First-principles data

Formula  Symmetry  Method  Result
EuTiCr3As5  P-6m2  r²SCAN  volume of the unit cell 374.6 Å³; number of atoms in the cell 20
Cd2PtSn  Cmc21  GGA-PBEsol  volume of the unit cell (Z = 4) 323.9 Å³
Ag2HgMnCl6  R3  r2SCAN+U+rVV10  volume of the unit cell (hexagonal axes) 690.9 Å³; number of formula units Z 3; volume per atom 23.03 Å³
zircon-type BiVO4  -  LDA  volume of the unit cell 337.2 Å³; number of formula units Z 4
YLuCu4O8  I-4  MACE-MPA-0 (machine-learned potential)  volume of the unit cell 307.1 Å³; number of atoms in the cell 28
LuNi3Si2  P6/mmm  r²SCAN  volume of the unit cell 80.10 Å³; number of atoms in the cell 6; volume per atom 13.35 Å³
CuInHfS4  Imma  r²SCAN  volume of the unit cell 576.5 Å³; number of atoms in the cell 28
Mg2ScTa  Pmm2  LDA  volume of the unit cell 77.50 Å³; number of formula units Z 1
ZrNiB4  Cmmm  PET-OMat-S (machine-learned potential)  volume of the unit cell (24 atoms) 214.1 Å³; volume per atom 8.920 Å³
PdBe  P213  r²SCAN  volume of the unit cell 92.08 Å³; number of formula units Z 4
BaCaLa2Cu  P4/mmm  PET-OMAD-S (machine-learned potential)  volume of the unit cell 185.4 Å³; number of formula units Z 1
GdO(OH)  Pca21  r²SCAN  volume of the unit cell (16 atoms) 180.2 Å³
Cd6S4SeTe  P3m1  Stillinger-Weber (force field)  volume of the unit cell 319.9 Å³; number of formula units Z 1
Te2O5  P-1  r2SCAN+D4  volume of the unit cell 188.0 Å³; number of atoms in the cell 14
Zr2B  R3m  optB88-vdW  volume of the unit cell (hexagonal axes, Z = 6) 304.2 Å³
MnAl  P4/mmm  GGA-PBE  volume of the unit cell (Z = 1) 26.38 Å³